Calculated properties

At the r²SCAN+rVV10 level, rhombohedral Li1 N1 Sr1 (space group No. 160) shows a total spin moment per formula unit of 0.00 μB. According to r²SCAN+rVV10, tetragonal Al1 Cs2 Ga1 Te4 (space group No. 121) has a magnetic moment of 0.00 μB per formula unit. According to HSE06, cubic Al1 Mn2 Mo1 (space group No. 225) (remark: doubtful) has a total spin moment of 5.62 μB/formula unit. According to PBE+U, Gd2Co3Si5 (space group Ibam) (remark: other calculations of this phase find no net moment) has a magnetic moment of 14.58 μB/formula unit. At the LDA level, cubic In1 Ni3 (space group No. 221) shows a net moment of 0.00 μB/formula unit. At the r2SCAN level, KBiO3 (space group I4/mcm) shows a magnetic moment of 0.00 μB per formula unit. According to PBEsol+SOC, cubic Ir7 Ni1 (space group No. 225) has a total magnetic moment per formula unit of 1.71 μB. According to revPBE, orthorhombic Li1 Mn1 O4 P1 (space group No. 62) (remark: in its own antiferromagnetic order) has a total magnetic moment of 0.00 μB per formula unit.